Compound, Space group, Method, Remark, Result, lab value
monoclinic Fe3Ba4Se10, No. 14, r2SCAN+rVV10, -, E_above_hull 0.0 meV atom⁻¹; cohesive energy 4.33 eV atom⁻¹; density 5.51 g/cm3, -
AgC3N2H6S, P-1, r2SCAN+rVV10, -, E_above_hull 168 meV atom⁻¹; cohesive energy 4.16 eV atom⁻¹; density 2.54 g/cm3, -
tetragonal Sr2SeO5, No. 107, r2SCAN, -, E_above_hull 89 meV atom⁻¹; cohesive energy 4.60 eV atom⁻¹; density 4.67 g/cm3, -
Na3PdIn2O6, C2/m, r2SCAN, -, E_above_hull 50 meV atom⁻¹; cohesive energy 4.00 eV atom⁻¹; density 5.76 g/cm3, -
alpha-beryllium sulfate, -, r2SCAN, -, E_above_hull 0.0 meV atom⁻¹; cohesive energy 5.00 eV atom⁻¹; density 2.50 g/cm3, density 2.443 g/cm³ (tetragonal)
rhombohedral GdKO2, No. 166, r2SCAN, -, E_above_hull 0.0 meV atom⁻¹; cohesive energy 5.56 eV atom⁻¹; density 5.70 g/cm3, "density 5.73 g/cm³ (α-NaFeO2 type, X-ray density)"
monoclinic PaCu2Cs2Se4, No. 12, r2SCAN+rVV10, -, E_above_hull 0.0 meV atom⁻¹; cohesive energy 4.27 eV atom⁻¹; density 6.24 g/cm3; ΔE_f with SOC -1.209 eV atom⁻¹, -
trigonal TmCaRbBr6, No. 163, r2SCAN+rVV10, 4f levels left out, E_above_hull 11 meV atom⁻¹; density 3.88 g/cm3, -
orthorhombic BeK2SiSe4, No. 70, r2SCAN+rVV10, -, E_above_hull 34 meV atom⁻¹; cohesive energy 3.72 eV atom⁻¹; density 3.29 g/cm3, -
CaZrO3, R-3, r2SCAN, -, E_above_hull 17 meV atom⁻¹; cohesive energy 6.84 eV atom⁻¹; density 4.36 g/cm3, "CaZrO3 (perovskite type, Pnma): density 4.621 g/cm³ (X-ray cell volume)"
ZnCo3O7, R-3, r2SCAN+U, -, E_above_hull 168 meV atom⁻¹; density 5.27 g/cm3, -
CsRb2UO4, C2/m, r2SCAN+U, -, E_above_hull 0.0 meV atom⁻¹; density 6.00 g/cm3, -